Q: What does r²SCAN with HSE06 band edges give for a film of In3Re on SiO2 (remark: a learned potential made the glass; doubtful)?
A: The hole Schottky barrier is 5.133 eV.

Q: What does HSE06 give for tin on the bismuth site (SnBi) in Bi2Te3 (C2/m, no. 12) (Wyckoff position 4i (0.23, 0, 0.69))?
A: The (+/-) transition level above the valence band is 0.32 eV and the (+/-) transition level below the conduction band is 0.22 eV.

Task: estimate the RPBE result for 2MC-Sb5O7I (remark: it relaxed far from the starting structure).
Answer: a-axis lattice constant 7.373 angstrom, lattice constant b 15.167 angstrom, cell parameter along the c axis 14.425 angstrom and β 122.50 degrees

Task: estimate the r²SCAN+rVV10 result for the (010) surface of Y2AuTe (Cmcm).
Answer: surface formation energy 0.4 J/m2

Q: What does r²SCAN+rVV10 give for AgLaBaTeS2 (Cmcm, no. 63)?
A: The VBM-referenced center of mass of the occupied S 3p partial DOS is -2.26 eV.

Q: What does dielectric-dependent PBE0 give for amorphous SiO2 on SiGe (remark: a learned potential made the glass; this method failed its lab check)?
A: The computed band gap of the dielectric is 9.830 eV.

Q: What does r²SCAN+rVV10 give for SrCN2 (01-12) (R-3m)/PbTiO3 (110) (Pm-3m), coincidence cell 2?
A: The work of separation (WoS) is 0.773 J/m2, the shortest film–substrate distance is 2.29 angstrom and the interface dipole (ID) is -0.754 eV.

Q: What does r2SCAN give for 3R-AgNiO2 (R-3m)?
A: The mean atomic spin moment of nickel including its induced spin density is 1 μB.

Task: estimate the RPBE result for InSb2Te4 (R-3m, no. 166) (remark: on (0001)).
Answer: C_dl (RPBE) 13.3 μF/cm² and E_pzc from RPBE -0.28 V

Q: What does HSE06 give for a random substitutional alloy of Zn0.938Cu0.062O (P6_3mc, no. 186)?
A: The computed VBM–CBM gap is 2.4 eV.

Q: What does r2SCAN give for Hf3CN2 (Immm, no. 71)?
A: The EFG tensor eigenvalue V_zz for C is 0.36 ×10²¹ V/m², the C quadrupolar asymmetry parameter η_Q is 0.73, the EFG tensor eigenvalue V_zz for N is -0.43 ×10²¹ V/m², the N quadrupolar asymmetry parameter η_Q is 0.39, the magnitude of e²qQ/h at the N site is 0.212 MHz and the position of the highest-frequency peak in the nitrogen NQR spectrum is 0.179 MHz.

Q: What does r2SCAN give for In2Ag2GeO6 (C2/m, no. 12)?
A: The r²SCAN energy gap without spin-orbit interaction is 0.99 eV.